- InMn2Ti3 (space group No. 123): r²SCAN magnetic moment per atom 0.00 μ_B/atom